Cu3MgV4O14 [P1]
functional: r2SCAN+U
mean Bader effective charge QB of Cu: 1.32 e
mean Bader effective charge QB of Mg: 1.77 e
mean Bader effective charge QB of V: 2.31 e
mean Bader effective charge QB of O: -1.07 e